{"formula": "LuGa2Al4P7", "sg": "Imm2, no. 44", "case": "under an applied pressure of 2 GPa", "xc": "MN15", "theoretical E_g [eV]": 3.12}
{"formula": "GeTe2", "sg": "I-42d", "xc": "HSE06+D3", "theoretical E_g [eV]": 0.33, "measured": "GeTe2 (phase not stated): optical gap 0.84 eV (film, annealed at 60 °C, partly crystallised, Tauc plot)"}